- triclinic HgIn2UI6 in #1: DFT-HSE06 calculated band gap 1.65 eV
- monoclinic InAl3P4 in #8: PET-OMAD-S (machine-learned potential) lowest optical phonon at the zone centre (negative if imaginary) 65.53 cm⁻¹
- orthorhombic Ag2CdSiSe2S2 in #42, electrons as charge carriers: HSE06 with spin–orbit coupling Seebeck coefficient at 900 K (doping 1e+18 per cm³) -424 μV/K, Seebeck coefficient at 900 K (doping 1e+19 per cm³) -232 μV/K, Seebeck coefficient at 900 K (doping 1e+20 per cm³) -85 μV/K
- orthorhombic CsNH2SO3 in #62: DFT-r2SCAN (remark: has imaginary modes) electronic permittivity 2.33, ionic permittivity 3.86, refractive index 1.53, birefringence 0.029, reflectance below the gap 0.044, electronic polarisability 8.84 Å³ per formula unit